formula; symmetry; method; remark; result
CaZrAs2O8; C2/m; BEEF-vdW; -; "cell volume V 358.1 Å³; number of atoms in the cell 24"
orthorhombic NiPtIr2Si4; No. 38; PBEsol; -; "unit cell volume 210.2 Å³; number of atoms in the cell 16"
alpha-Si3N4; -; PBE; -; "volume of the unit cell (28 atoms) 301.8 Å³; volume per atom 10.78 Å³"
monoclinic GaAlNSb; No. 7; PBE; -; "unit cell volume 298.0 Å³; number of formula units Z 4; volume per atom 18.63 Å³"
tetragonal BiCaO2I; No. 107; r²SCAN+rVV10; -; "unit cell volume 210.3 Å³; number of atoms in the cell 10"
pyrite-type HAlO2; -; PBEsol; -; "cell volume V 108.5 Å³; number of atoms in the cell 16"
tetragonal ordered Ba0.5Sr0.5HfO3; No. 123; PET-MAD-S 1.6 (machine-learned potential); -; unit-cell volume (10 atoms) 142.4 Å³
monoclinic MoTiW2O8; No. 8; r2SCAN; -; "cell volume 265.4 Å³; number of atoms in the cell 24"
Pd4AuCuSn2; Amm2; SevenNet-l3i5 (machine-learned potential); -; cell volume (Z = 2) 268.3 Å³
monoclinic Sn2GeTe3; No. 12; LDA; -; volume of the conventional unit cell (Z = 2) 343.3 Å³
ScNbBi; I4/mmm; optPBE-vdW; -; unit cell volume (12 atoms) 271.8 Å³
tetragonal AlMoV2; No. 131; r2SCAN; -; "cell volume V 113.8 Å³; number of formula units Z 2"
orthorhombic AuMgBa2; No. 38; PBEsol; -; "conventional cell volume 290.2 Å³; number of formula units Z 2"
rhombohedral BeRb2Cs2Sb2; No. 166; r²SCAN+rVV10; -; "unit cell volume (hexagonal axes) 984.7 Å³; number of formula units Z 3"
rhombohedral Zn5CdMgO7; No. 160; mBEEF; doubtful: the differences between the cells may be largely numerical noise or rounding; "conventional cell volume (hexagonal axes) 532.6 Å³; number of formula units Z 3"
TbYAl8; Imm2; PBEsol; -; "unit cell volume (Z = 2) 370.9 Å³; volume per atom 18.55 Å³"
orthorhombic VMo2WO8; No. 25; rev-vdW-DF2; -; "conventional cell volume (12 atoms) 135.0 Å³; volume per atom 11.25 Å³"
trigonal ordered SrCd0.5Zn0.5OTe; No. 156; MACE-MPA-0 (machine-learned potential); -; unit-cell volume (8 atoms) 203.5 Å³
Ca2NCl; R-3m; PBEsol; -; volume of the conventional unit cell (hexagonal axes, 12 atoms) 221.4 Å³
triclinic In2AsP; No. 1; PBEsol; -; "conventional cell volume 214.1 Å³; number of formula units Z 2; volume per atom 26.76 Å³"
tetragonal TaAs; No. 109; PBE; -; volume of the unit cell (Z = 4) 141.2 Å³
tetragonal AgRbC2; No. 123; SevenNet-l3i5 (machine-learned potential); -; unit cell volume (Z = 1) 112.0 Å³
hexagonal Ga3CuTa2; No. 194; r2SCAN; -; unit cell volume (Z = 2) 175.6 Å³
orthorhombic Bi2Ru; No. 58; PBEsol; -; "unit cell volume 141.0 Å³; number of formula units Z 2"